Computed values

With r2SCAN, we obtain for Zr5TiN2 (space group C2) a unit cell volume of 281.0 Å³ and a number of atoms in the cell of 16.

With PET-OMAD-S (machine-learned potential), we obtain for GeSi$_2$ (space group P3m1, No. 156) a unit-cell volume of 124.8 Å³ and a number of formula units Z of 2.

With mBEEF, we obtain for Y$_2$AgCd (space group P4/mmm, No. 123) a cell volume (4 atoms) of 100.5 Å³.

Calculations on BaGa$_3$Al (space group I4mm, No. 107) with r2SCAN yield a volume of the unit cell of 226.9 Å³, a number of atoms in the cell of 10 and a volume per atom of 22.69 Å³.

Calculations on Hg$_2$GaTe$_3$I (space group P1, No. 1) with r2SCAN+rVV10 yield a volume of the conventional unit cell of 239.2 Å³ and a number of formula units Z of 1.

Calculations on CuAuSn (space group I4/mmm, No. 139) with SevenNet-l3i5 (machine-learned potential) yield a unit cell volume of 226.6 Å³, a number of formula units Z of 4 and a volume per atom of 18.88 Å³.

Calculations on Zr$_2$PdGa (space group P4/mmm, No. 123) with LDA yield a unit cell volume of 69.24 Å³ and a number of formula units Z of 1.

Calculations on LuAsO$_4$ (space group I4$_1$/amd, No. 141) with r2SCAN+rVV10 yield a conventional cell volume (Z = 4) of 299.0 Å³.

Calculations on TiSn2As4 (space group I4/mmm) with r2SCAN+rVV10 yield a unit-cell volume (14 atoms) of 315.0 Å³.

With PET-OMat-S (machine-learned potential), we obtain for MnFe$_5$Al$_4$ (space group P4/mmm, No. 123) a volume of the conventional unit cell (Z = 1) of 116.4 Å³.

Calculations on NaV$_2$O$_4$ (space group C2/c, No. 15) with RPBE yield a volume of the conventional unit cell (Z = 4) of 348.0 Å³.

Calculations on WCrO$_6$ (space group P4cc, No. 103) with LDA yield a unit cell volume (Z = 2) of 189.1 Å³.

Calculations on Cu$_2$VO$_5$ (space group Pnnm, No. 58) with r2SCAN+U yield a cell volume V (32 atoms) of 420.2 Å³ and a volume per atom of 13.13 Å³.

Calculations on Sr$_2$Au$_5$Ge$_3$ (space group Ibam, No. 72) with r2SCAN yield a unit cell volume of 872.0 Å³ and a number of formula units Z of 4.

Calculations on α-cristobalite SiO$_2$ (space group P4$_1$2$_1$2, No. 92) with non-SCC DFTB (tight binding) yield a conventional cell volume (Z = 4) of 162.2 Å³.

Calculations on Cs$_2$Li$_4$AsSb (space group Pmm2, No. 25) with PBEsol+D3 yield a cell volume V of 222.2 Å³ and a number of atoms in the cell of 8.

Calculations on ScTiVIr$_2$ (space group I$\bar{4}$m2, No. 119) with PBEsol (remark: doubtful: it relaxed to a cell whose proportions differ from the given one's by over 8%) yield a unit cell volume (Z = 2) of 174.4 Å³.

With r2SCAN, we obtain for MgZr$_4$C$_2$N$_3$ (space group P3m1, No. 156) a cell volume (10 atoms) of 127.5 Å³.

Calculations on MoWPt$_2$ (space group C2/m, No. 12) with PBEsol yield a unit cell volume (16 atoms) of 239.4 Å³.

With r2SCAN+U, we obtain for NaMnF3 (space group R3c) a volume of the unit cell (hexagonal axes) of 390.9 Å³ and a number of atoms in the cell of 30.

With PBEsol, we obtain for ZrO$_2$ (space group P4$_2$/nmc, No. 137) a cell volume V (6 atoms) of 66.52 Å³ and a volume per atom of 11.09 Å³.

With r2SCAN+rVV10, we obtain for CsHf$_8$N$_{10}$ (space group R$\bar{3}$m, No. 166) a unit-cell volume (hexagonal axes) of 1639 Å³ and a number of atoms in the cell of 114.

With r2SCAN+U+rVV10, we obtain for Cs2FeCl4 (space group I4/mmm) a volume of the unit cell (Z = 2) of 428.7 Å³.

Calculations on Al$_2$In$_2$PAsSb$_2$ (space group Amm2, No. 38) with PBEsol yield a conventional cell volume of 443.7 Å³ and a number of formula units Z of 2.